Simulation summary

1. Fe(NH$_{3}$)$_{2}$C$_{2}$O$_{4}$ (space group C2/c): r2SCAN+U+rVV10 iron 3d occupation number per atom 6.2, occupied Fe 3d band center relative to the valence band maximum -3.21 eV, carbon 2p occupation number per atom 1.4, occupied C 2p band center relative to the valence band maximum -6.98 eV, oxygen 2p occupation number per atom 4.7, occupied O 2p band center relative to the valence band maximum -5.00 eV
2. C$_{12}$H$_{14}$Cl$_{2}$ (space group P2$_{1}$/c): r2SCAN+rVV10 average C Bader charge 0.02 e, average H Bader charge 0.02 e, average Cl Bader charge -0.26 e
3. BSi2As (space group I-42d), -1.5% biaxial strain in the (001) plane: GGA-PBEsol (remark: without LO-TO splitting) maximum zone-center phonon frequency (no LO-TO splitting) 765 cm⁻¹
4. TiZrBa$_{2}$O$_{6}$ (space group Fm$\bar{3}$m), -1.5% uniaxial strain along [111]: GLLB-SC calculated minimum vertical band gap 4.629 eV